Simulation summary

## trigonal Rb2CuCrI6 (P-3m1, #164)
r2SCAN0 results
remark: another spin order may be lower
total magnetic moment per formula unit: 3.0 Bohr magnetons